With r²SCAN, we obtain for CuInZrSe2S [Cmcm] an ε(0) of 59.7.
Calculations on AlMnSi [I4mm] with r²SCAN yield an ε(0) of 41.1.
Calculations on CaMg2Te3 [Immm] with PBEsol yield an ε(0) of 21.9.
With PBEsol, we obtain for BaIn2O4 [Fd-3m] (pressure: 1.5 GPa) an ε(0) of 10.9.
Calculations on ordered ZnGeP0.5As1.5 [C2] with r²SCAN (remark: doubtful) yield an ε(0) of 14.2.
Calculations on MgAl2TeSe3 [P1] with r2SCAN and r2SCAN+rVV10 yield an ε(0) of 7.8.
With r²SCAN, we obtain for CFLaO3 [P-62m] an ε(0) of 13.0.
With r²SCAN, we obtain for CaCd2MgO4 [Pmn2_1] an ε(0) of 8.0.
Calculations on Ca6PdO8 [Fm-3m] with r²SCAN yield an ε(0) of 11.0.
Calculations on Lu2OSeF2 [R-3m] (+1% biaxial strain in the (11-20) plane) with r²SCAN yield an ε(0) of 15.7.
With r2SCAN+U and HSE06, we obtain for NiO3Sn [R-3] an ε(0) of 10.0. Experiment gives NiO3Sn (phase not stated) a static permittivity of 10 (ceramic, 293 K, at 1 MHz, high dielectric loss).
With PBEsol, we obtain for LaMo2N6Y [Pm] (uniaxial strain ε = -1.2% along [001]) (remark: doubtful) an ε(0) of 26.0.
With r²SCAN, we obtain for BaF4Zn [Pnma] an ε(0) of 11.1.
With r²SCAN, we obtain for AlNOZn [Pmc2_1] an ε(0) of 9.1.
With r²SCAN, we obtain for GaSbO4 [P21/c] an ε(0) of 12.4.
Calculations on CdO4Se [Pmn2_1] with r²SCAN yield an ε(0) of 8.1.
Calculations on CdLi2O4Ti [I-42m] with r2SCANh yield an ε(0) of 8.1.
With PBEsol+U, we obtain for Ca2CuO3 [Immm] an ε(0) of 15.8.
With PBEsol, we obtain for NaS2TlZn [C2/m] an ε(0) of 13.4.
With r2SCAN and r2SCAN+rVV10, we obtain for ordered Mg0.2Hg0.8S [I-4m2] an ε(0) of 17.1.
With r2SCAN+D3(BJ), we obtain for MgSnF6 [R-3] an ε(0) of 4.9.
Calculations on Ag2Ba3Te4 [C2/m] with r2SCAN and r2SCAN+rVV10 yield an ε(0) of 14.2.
Calculations on Hf2TiO6 [P21/c] with r2SCAN0 yield an ε(0) of 25.0.
Calculations on GaNbO4 [F-43m] with r²SCAN yield an ε(0) of 4.1.
With r²SCAN, we obtain for NaNbO2 [P6_3/mmc] an ε(0) of 10.7.